First-principles data

r2SCAN gives tetragonal AuMg₄O₅ in I4/m, tetragonal a volume of the conventional unit cell (20 atoms) of 203.8 Å³.
PBEsol predicts that monoclinic AlLaLu₅O₁₂Sc in Cm, monoclinic has a volume of the conventional unit cell (40 atoms) of 521.3 Å³ and a volume per atom of 13.03 Å³.
rVV10 predicts that monoclinic C₇H₆N₂O₈ in C2, monoclinic has a volume of the conventional unit cell of 895.1 Å³ and a number of formula units Z of 4.
PBE gives monoclinic Hf₅S₁₂Sn₂ in C2/m, monoclinic a volume of the conventional unit cell of 1001 Å³ and a number of atoms in the cell of 38.
PBEsol gives orthorhombic ordered Cd₁.₅Zn₁.₅Ga in Amm2, orthorhombic a volume of the conventional unit cell of 288.3 Å³ and a number of atoms in the cell of 16.
PBEsol predicts that cubic FeNi₃S₄ in P-43m, cubic has a volume of the conventional unit cell (8 atoms) of 127.9 Å³ and a volume per atom of 15.99 Å³.
HISS+SOC gives LaRhP in I41md a volume of the conventional unit cell of 242.6 Å³ and a number of atoms in the cell of 12.
PBEsol predicts that MgAgTe2 in Amm2 has a volume of the conventional unit cell (8 atoms) of 201.7 Å³.
PET-OMAD-S (machine-learned potential) gives ZrWTaC3 in P3m1 a volume of the conventional unit cell of 67.12 Å³ and a number of formula units Z of 1.
PBEsol predicts that cubic AuY₂Zn in Fm-3m, cubic has a volume of the conventional unit cell of 354.2 Å³ and a number of atoms in the cell of 16.
r2SCAN predicts that hexagonal Pt₃W in P6₃/mmc, hexagonal has a volume of the conventional unit cell of 122.6 Å³ and a number of atoms in the cell of 8.
PW91 predicts that zircon-type O₄SiZr has a volume of the conventional unit cell of 268.9 Å³, a number of atoms in the cell of 24 and a volume per atom of 11.20 Å³.
r2SCAN gives ZnAl2Se4 in I-4 a volume of the conventional unit cell (14 atoms) of 338.5 Å³ and a volume per atom of 24.18 Å³.
r²SCAN+U predicts that monoclinic AgCu₂F₈Sn in C2/m, monoclinic has a volume of the conventional unit cell of 337.9 Å³, a number of formula units Z of 2 and a volume per atom of 14.08 Å³.
r2SCAN predicts that orthorhombic B₂O₄Sr in Pbcn, orthorhombic has a volume of the conventional unit cell (Z = 4) of 344.1 Å³ and a volume per atom of 12.29 Å³.
r2SCAN predicts that tetragonal Li₂Sn₃ in P4/mbm, tetragonal has a volume of the conventional unit cell (10 atoms) of 224.8 Å³.
r2SCAN predicts that tetragonal CuRuZn₂ in P4/mmm, tetragonal has a volume of the conventional unit cell of 51.87 Å³ and a number of atoms in the cell of 4.
MACE-MPA-0+D3(BJ) (machine-learned potential) predicts that trigonal Al₅As₆In in P31m, trigonal has a volume of the conventional unit cell (Z = 1) of 284.0 Å³.
SevenNet-0 (machine-learned potential) predicts that PbGeCO in R3m has a volume of the conventional unit cell (hexagonal axes, 12 atoms) of 208.8 Å³ and a volume per atom of 17.40 Å³.
SOGGA gives Pd4InGaAl4 in C2/m a volume of the conventional unit cell (20 atoms) of 328.5 Å³ and a volume per atom of 16.42 Å³.
r2SCAN predicts that cubic Br₆CsNb in F-43m, cubic has a volume of the conventional unit cell of 1267 Å³ and a number of formula units Z of 4.
r2SCAN predicts that orthorhombic Bi₁₁InPd₆ in Pmm2, orthorhombic has a volume of the conventional unit cell of 466.6 Å³, a number of atoms in the cell of 18 and a volume per atom of 25.92 Å³.
r2SCAN gives orthorhombic tridymite (SiO2) in C2221 a volume of the conventional unit cell (Z = 8) of 357.7 Å³ and a volume per atom of 14.91 Å³.
r2SCAN predicts that tetragonal BaGe₂InPt in I4mm, tetragonal has a volume of the conventional unit cell (10 atoms) of 234.9 Å³ and a volume per atom of 23.49 Å³.
r2SCAN gives orthorhombic CuLaS₂ in Pmma, orthorhombic a volume of the conventional unit cell of 198.8 Å³, a number of atoms in the cell of 8 and a volume per atom of 24.85 Å³.
revPBE gives tetragonal NbW₂ in I4/mmm, tetragonal a volume of the conventional unit cell of 101.0 Å³, a number of formula units Z of 2 and a volume per atom of 16.83 Å³.
HSE06 gives rhombohedral CdHg₂Se₅Zn₂ in R3m, rhombohedral a volume of the conventional unit cell (hexagonal axes) of 804.0 Å³, a number of atoms in the cell of 30 and a volume per atom of 26.80 Å³.
MACE-MPA-0+D3(BJ) (machine-learned potential) gives orthorhombic Hg₈SSeTe₆ in Pmm2, orthorhombic a volume of the conventional unit cell of 533.8 Å³ and a number of formula units Z of 1.
PBEsol predicts that tetragonal CoNbV in P4₁22, tetragonal has a volume of the conventional unit cell of 161.2 Å³, a number of formula units Z of 4 and a volume per atom of 13.43 Å³.
r2SCAN predicts that tetragonal TiW₇ in P4/mmm, tetragonal has a volume of the conventional unit cell (Z = 1) of 126.6 Å³ and a volume per atom of 15.83 Å³.
LDA predicts that trigonal ordered Zr₀.₅Hf₀.₅O₂ in P-3m1, trigonal has a volume of the conventional unit cell of 79.44 Å³ and a number of atoms in the cell of 6.
PBEsol gives trigonal La₂O₂Se in P-3m1, trigonal a volume of the conventional unit cell of 102.5 Å³ and a number of atoms in the cell of 5.